Compound; Space group; Functional; Remark; Heat of formation [eV atom⁻¹]
LaAg4Al; No. 216; DFT-r2SCAN; -; -0.2
Hf2TiSnS4Se4; No. 12; rVV10; doubtful: it relaxed to a cell whose proportions differ from the given one's by over 8%; -1.1
MnSi2; Fm-3m; DFT-r2SCAN; -; 0.0
Ba3Cu4As4; No. 12; DFT-r2SCAN; -; -0.8
Mg3Pd3Au2; No. 47; DFT-r2SCAN; -; -0.6
CoNbF6; No. 15; r²SCAN+U; -; -2.9
Sr2Pd3AgAs4; No. 115; DFT-r2SCAN; -; -0.8
MgAuSb; P63/mmc; DFT-r2SCAN; -; -0.2
YbMnO3 (ytterbium manganite); No. 62; r²SCAN+U; -; -2.8
CaRuCuSi2; No. 119; PET-OMat-S (machine-learned potential); -; -0.5
ordered MgSb0.5As1.5; No. 5; optB86b-vdW; -; -0.3
Y2Ge2Te5; No. 164; r²SCAN+D4; -; -0.9
VAl; No. 8; DFT-r2SCAN; -; -0.2
ZrSeI; No. 59; r²SCAN+rVV10; -; -1.4
WPt9Zn2; No. 123; DFT-r2SCAN; -; -0.4
Au3Ge; Pm-3m; DFT-PBEsol; -; 0.1